trigonal In2SSe (P3m1, #156) | r2SCAN + spin-orbit coupling (remark: The undoped crystal's own electrons and holes change the coefficient by 10 μV/K or more up to 10¹⁸ per cm³ at 900 K, and the second set's often at heavier doping and lower temperature too. Those values hang on the gap, and on giving electrons and holes the same relaxation time. r2SCAN usually makes a gap too narrow. HSE06 gives these bands a gap of 1.04 eV) | undoped a-axis Seebeck coefficient at 600 K -402 uV/K | undoped a-axis Seebeck coefficient at 900 K -296 uV/K | intrinsic c-axis thermopower at 600 K -231 uV/K | intrinsic c-axis thermopower at 900 K -168 uV/K
Sr3SnBr8 (C222), 119Sn Mössbauer spectrum | r2SCAN+rVV10 | chemical isomer shift of tin relative to SnO2 or CaSnO3 4.25 mm/s | Sn quadrupole splitting -0.09 mm/s | tin electric field gradient (Vzz) 1.06 ×10²¹ V/m² | EFG asymmetry (Sn) 0.23
trigonal Bi2CaMg2 (P-3m1, #164), T = 300 K | r2SCAN+rVV10 | wavenumber below which modes carry 50% of the heat in a polycrystal with 100 nm grains 45 cm⁻¹ | wavenumber below which modes carry 90% of the heat in a polycrystal with 100 nm grains 79 cm⁻¹
rhombohedral NbPoRb3Se3 (R3m, #160) | r2SCAN+rVV10 | energy above the convex hull 52 meV atom⁻¹ | energy of cohesion 3.63 eV atom⁻¹ | volumetric mass density 4.43 g cm⁻³ | SOC-corrected formation energy -1.133 eV atom⁻¹
tetragonal MgScZr (P4/nmm, #129) | r²SCAN | average Sc Bader charge 0.88 e | average Mg Bader charge 0.50 e | average Zr Bader charge -1.38 e
hexagonal Ba3Fe2O9Rh (P63mc, #186), T = 600 K | r2SCAN+U | median mean free path of heat carriers 13 nm | median speed of heat-carrying phonons 2.7 km s⁻¹ | median τph (heat carriers) 3.6 ps
BiNbO4 (C2/c) | vdW-DF-cx | hole conductivity effective mass (directional harmonic mean) 0.715 m_0
NiPd3Si4 (I4mm) | r²SCAN | V/N 13.5 Å³ per atom
tetragonal Ag2NaPSe4 (I-42m, #121) | r2SCAN+rVV10 | average QTAIM atomic volume of Na 11.3 Å^3 | average QTAIM atomic volume of Ag 22.9 Å^3 | average QTAIM atomic volume of P 14.9 Å^3 | average QTAIM atomic volume of Se 31.7 Å^3
Cd (0001)/tetragonal zirconia-type ZrO2 (101) interface | r2SCAN+rVV10 | metal–substrate distance 2.71 Å
Tl2WO4 (I-42m) | MACE-MPA-0 (machine-learned potential) | single-crystal elastic constant C11 30.70 GPa | single-crystal elastic constant C12 31.34 GPa | single-crystal elastic constant C13 20.35 GPa | single-crystal elastic constant C33 17.62 GPa | single-crystal elastic constant C44 0.12 GPa
tetragonal B2Co5MnTi2 (P4/mbm, #127) | r²SCAN (remark: metallic, and in good metals electrons carry most of the heat) | B/G 1.54 | longitudinal wave speed cL 7.30 km s⁻¹ | transverse speed of sound 4.31 km s⁻¹ | average sound velocity 4.77 km s⁻¹ | T_Debye 649 K | minimal lattice thermal conductivity (k_min) 1.8 W/(m·K)